First-principles data

AgAuHf₄ (#123) by DFT-r2SCAN → Hf–Au nearest-neighbor distance 2.97 Å, Hf–Ag nearest-neighbor distance 3.00 Å